First-principles data

Ni9InSn2 [#123] | DFT-LDA (remark: doubtful: the smearing may have much effect on the result) | total magnetic moment per formula unit: 0.00 μB
SnGeO4 [#65] | r2SCAN+rVV10 | total magnetic moment per formula unit: 0.00 μB
Sc2HfAl2C3O2 [#160] | r2SCAN meta-GGA | total magnetic moment per formula unit: 0.00 μB
MgRuTaO6 [#102] | r2SCAN meta-GGA | total magnetic moment per formula unit: 0.00 μB
HfFe6Ge6 [#191] | DFT (PBE) (remark: other calculations of this phase find no net moment) | total magnetic moment per formula unit: 10.91 μB
Ta4Si [#68] | r2SCAN meta-GGA | total magnetic moment per formula unit: 0.00 μB
Nb3Ir [Pm-3n] | DFT (PBEsol) | total magnetic moment per formula unit: 0.00 μB
NaGa2UI8 [P2/m] | r2SCAN+U | total magnetic moment per formula unit: 0.00 μB
KGdGeTe4 [#4] | r2SCAN+rVV10 (remark: the magnetic order is undecided) | total magnetic moment per formula unit: 0.00 μB
silicon dicarbodiimide (Si(CN2)2) [#81] | r2SCAN+rVV10 | total magnetic moment per formula unit: 0.00 μB
HfZr2VN4 [#25] | DFT-LDA (remark: another spin order may be lower) | total magnetic moment per formula unit: 0.80 μB
Ti2Si3C3Sn2 [#156] | rev-vdW-DF2 (remark: another spin order may be lower) | total magnetic moment per formula unit: 0.77 μB
Cu2SiSeS2 [Cc] | HSE06 hybrid DFT | total magnetic moment per formula unit: 0.00 μB
Mg2TaO4 [#20] | r2SCAN meta-GGA | total magnetic moment per formula unit: 0.00 μB
Fr2MoF6 [I4/mmm] | r2SCAN+U | total magnetic moment per formula unit: 2.00 μB
CuScO3 [#62] | r2SCAN+U | total magnetic moment per formula unit: 0.00 μB